compound  symmetry  method  result
α-V₃S  -  r²SCAN  linear strain along a (%) per 1% increase in volume 0.37; percent change in lattice parameter c per 1% change in volume 0.26
stannite-type Cu₂HgGeS₄  -  r²SCAN  linear strain along a (%) per 1% increase in volume 0.31; percent change in lattice parameter c per 1% change in volume 0.39
TaSe₃  P2₁/m, No. 11  r2SCAN+rVV10  linear strain along a (%) per 1% increase in volume 0.46; percentage b-axis strain at 1% volumetric strain 0.16; percent change in lattice parameter c per 1% change in volume 0.56
Sr2(CN2)Cl2  C2/m  r²SCAN  linear strain along a (%) per 1% increase in volume 0.16; percentage b-axis strain at 1% volumetric strain 0.40; percent change in lattice parameter c per 1% change in volume 0.42
Ca₃P₂  C2/m, No. 12  r2SCAN+rVV10  linear strain along a (%) per 1% increase in volume 0.61; percentage b-axis strain at 1% volumetric strain 0.09; percent change in lattice parameter c per 1% change in volume 0.34
Ta2FeB2  P4/mbm  r²SCAN  linear strain along a (%) per 1% increase in volume 0.36; percent change in lattice parameter c per 1% change in volume 0.29
Zn2HfO4  C2/m  r²SCAN  linear strain along a (%) per 1% increase in volume 0.76; percentage b-axis strain at 1% volumetric strain 0.17; percent change in lattice parameter c per 1% change in volume -0.10
PrNiSb₂  P4/nmm, No. 129  r²SCAN  linear strain along a (%) per 1% increase in volume 0.29; percent change in lattice parameter c per 1% change in volume 0.42
Y2Cr2C3  C2/m  r²SCAN  linear strain along a (%) per 1% increase in volume 0.35; percentage b-axis strain at 1% volumetric strain 0.37; percent change in lattice parameter c per 1% change in volume 0.29
LaAu  Cmcm, No. 63  r²SCAN  linear strain along a (%) per 1% increase in volume 0.42; percentage b-axis strain at 1% volumetric strain 0.31; percent change in lattice parameter c per 1% change in volume 0.26
BiCr₃(BO₃)₄  R32, No. 155  r2SCAN+U  linear strain along a (%) per 1% increase in volume 0.20; percent change in lattice parameter c per 1% change in volume 0.60
Hg₂SnSe₄  I-4, No. 82  r2SCAN+rVV10  linear strain along a (%) per 1% increase in volume 0.26; percent change in lattice parameter c per 1% change in volume 0.47
Rb₂Hg₂PdCl₈  C2/m, No. 12  r2SCAN+rVV10  linear strain along a (%) per 1% increase in volume 0.22; percentage b-axis strain at 1% volumetric strain 0.39; percent change in lattice parameter c per 1% change in volume 0.41
Bi3IrO7  Cmcm  r²SCAN  linear strain along a (%) per 1% increase in volume 0.36; percentage b-axis strain at 1% volumetric strain 0.36; percent change in lattice parameter c per 1% change in volume 0.28
HgCdS2  P3m1  r2SCAN+rVV10  linear strain along a (%) per 1% increase in volume 0.34; percent change in lattice parameter c per 1% change in volume 0.32
AgBSe₂  I-42d, No. 122  r²SCAN  linear strain along a (%) per 1% increase in volume 0.20; percent change in lattice parameter c per 1% change in volume 0.61